First-principles data

r2SCAN+rVV10 gives C₂H₅N₃O₃ [Cc] a unit cell volume (Z = 4) of 412.0 Å³.
rev-vdW-DF2 gives Pa₂SrO₆ [P3̄m1] a cell volume V (Z = 1) of 126.3 Å³.
r²SCAN predicts that NbTiAgCaO₆ [R3] has a unit cell volume (hexagonal axes, 30 atoms) of 356.1 Å³ and a volume per atom of 11.87 Å³.
GGA-PBEsol gives ZnNaP [P6₃/mmc] a cell volume V of 118.1 Å³ and a number of atoms in the cell of 6.
r²SCAN predicts that Pt₅Ca [P6/mmm] has a unit cell volume (6 atoms) of 108.8 Å³ and a volume per atom of 18.13 Å³.
r²SCAN gives SnLa₄Se₃ [I4/mmm] a unit cell volume of 487.4 Å³ and a number of atoms in the cell of 16.
r²SCAN predicts that Pd₈MnTe₂ [C2/m] has a cell volume V of 361.2 Å³ and a number of formula units Z of 2.
PET-OMat-S (machine-learned potential) predicts that Ga₄Cr [Im3̄m] has a conventional cell volume (10 atoms) of 182.4 Å³ and a volume per atom of 18.24 Å³.
r2SCAN+rVV10 predicts that Y₂BaTe₄ [Cmcm] has a volume of the conventional unit cell of 990.6 Å³, a number of formula units Z of 4 and a volume per atom of 35.38 Å³.
PET-OMAD-S (machine-learned potential) gives Hg₄Cd₂Se₃S₃ [P1] a unit cell volume (Z = 1) of 321.3 Å³ and a volume per atom of 26.78 Å³.
HSE gives Sc2BiSbO8 [Cmmm] a cell volume (Z = 2) of 294.0 Å³.
r²SCAN gives Ni₃Mn₈Nb [P3m1] (remark: doubtful) a unit cell volume (Z = 1) of 154.8 Å³.
DFT-LDA gives HfO₂ [P3̄m1] a volume of the conventional unit cell (3 atoms) of 40.40 Å³.
HSE predicts that SnIn₂Au₄Ca [R3̄m] has a volume of the unit cell (hexagonal axes, 24 atoms) of 519.6 Å³ and a volume per atom of 21.65 Å³.
PET-OMat-S (machine-learned potential) predicts that Zn₃Ga₂RuSc₃ [P6̄2m] has a volume of the unit cell (9 atoms) of 158.9 Å³ and a volume per atom of 17.65 Å³.
GGA-PBE predicts that Al₄GaYN₆ [Cm] has a cell volume V of 286.7 Å³, a number of atoms in the cell of 24 and a volume per atom of 11.95 Å³.
MACE-MPA-0 (machine-learned potential) gives NiTa [P4/nmm] a unit cell volume of 58.10 Å³ and a number of formula units Z of 2.
r²SCAN gives Ti₂ZrPb₃O₉ [Pmm2] a conventional cell volume (15 atoms) of 204.1 Å³.
AM05 predicts that PtRh₂Cu [I4/mmm] has a unit cell volume of 106.4 Å³ and a number of formula units Z of 2.
GGA-PBE predicts that AlGaN₂ [P3m1] has a unit cell volume of 44.82 Å³ and a number of atoms in the cell of 4.
r²SCAN predicts that VCrFeSi [F-43m] has a unit cell volume of 181.6 Å³ and a number of formula units Z of 4.
DFT-LDA predicts that GeS₂ [Pa3̄] has a conventional cell volume (Z = 4) of 206.3 Å³.
HSE06+D3 predicts that C₁₈H₁₆O₄S₂ [P2₁/c] has a conventional cell volume of 810.6 Å³ and a number of formula units Z of 2.
optPBE-vdW gives Ti3Ni2Zn3 [P-62m] a cell volume (8 atoms) of 117.9 Å³.
r²SCAN gives Sn₂ZnSr₂OS₆ [P4̄2₁m] a cell volume V of 599.5 Å³ and a number of formula units Z of 2.
HSE gives YHfCu4Al2 [P-6m2] a volume of the conventional unit cell of 130.9 Å³, a number of atoms in the cell of 8 and a volume per atom of 16.36 Å³.
PET-MAD-S 1.6 (machine-learned potential) gives InRu₃Si₂ [P4/mmm] a volume of the conventional unit cell of 82.65 Å³ and a number of atoms in the cell of 6.
r²SCAN gives NbSeBr [R3m] a unit cell volume (hexagonal axes) of 877.0 Å³, a number of formula units Z of 12 and a volume per atom of 24.36 Å³.
PET-OMat-S (machine-learned potential) gives NbTiHfN₃ [P3m1] a unit cell volume (6 atoms) of 64.86 Å³.
PET-MAD-S 1.6+D3(BJ) (machine-learned potential) predicts that YSeF [P6₃/mmc] has a conventional cell volume (12 atoms) of 254.4 Å³ and a volume per atom of 21.20 Å³.
r2SCAN+rVV10 predicts that ZnMg₃Se₄ [P4̄3m] has a volume of the conventional unit cell of 200.6 Å³, a number of atoms in the cell of 8 and a volume per atom of 25.08 Å³.
PET-MAD-S 1.6 (machine-learned potential) gives Au₆Zr₂Sc [C2/m] a unit cell volume (Z = 2) of 338.5 Å³.